Simulation summary

Ac5U2S12 (#12) | r2SCAN+rVV10 | total spin moment 0.00 μB per formula unit
CaB2C6 (#66) | DFT (r2SCAN) | magnetic moment per formula unit 0.00 μB
niobium oxytrifluoride (#79) | r2SCAN+rVV10 | magnetic moment 0.00 μB per formula unit
Ti3VO8 (#21) | DFT-PBEsol | total spin moment 0.97 μB per formula unit
Ac2SiO4Se (#57) | hybrid DFT (HSE06) | total magnetic moment per formula unit 0.00 μB
Ti5Ta2Pd (#42) | DFT (r2SCAN) | magnetic moment 0.18 μB per formula unit
AcZrO2N (#33) | DFT (r2SCAN) | magnetic moment 0.00 μB per formula unit
NaGdZn6Ni12O32 (#8) | r2SCAN+U (remark: the magnetic order is undecided) | net moment per formula unit 7.00 μB
YCuWO6 (#33) | r2SCAN+U | net moment 0.00 μB/formula unit
BC18O2F15 (#2) | r2SCAN+rVV10 | M_tot per f.u. 0.00 μ_B
La16Rh15In8B (Imm2) | DFT-PBEsol | total magnetic moment 0.00 μB per formula unit
FeGe2SeTe2 (C2/m) | TM (remark: doubtful: the cell's symmetry or starting geometry may have kept it from a lower structure) | magnetic moment per formula unit 0.00 μB
neptunium trioxide (#167) | DFT (r2SCAN) | magnetic moment 0.00 μB/formula unit
YFeAl2 (#63) | DFT (r2SCAN) | net magnetic moment 2.10 μB per formula unit
Na5Pt6Ge6 (#229) | DFT (r2SCAN) | total spin moment 0.00 μB per formula unit
CsRhF4 (#15) | DFT (r2SCAN) | total magnetic moment per formula unit 0.00 μB
VWO4 (#60) | hybrid DFT (HSE06) | magnetic moment 0.00 μB/formula unit
thulium nickel borocarbide (#139) | DFT-PBE (remark: other calculations of this phase find no net moment) | total magnetic moment 1.43 μB per formula unit
RbAgFeF6 (#119) | r2SCAN+U (remark: the magnetic order is undecided) | M_tot per f.u. 0.00 μ_B
InClF2 (#74) | r2SCAN+rVV10 | total spin moment per formula unit 0.00 μB
Co3Ge2 (R-3m) | DFT-PBEsol (remark: other calculations of this phase find no net moment) | total magnetic moment 0.85 μB/formula unit
LiNdTiO4 (#129) | hybrid DFT (HSE06) (remark: 4f moments left out) | M_tot 0.00 μB per formula unit
Ga2SbAs (Pmc21) | r2SCAN+rVV10 | magnetic moment per formula unit 0.00 μB
Ba4Mo2TcO12 (#166) | r2SCAN+U | net magnetic moment 0.00 μB per formula unit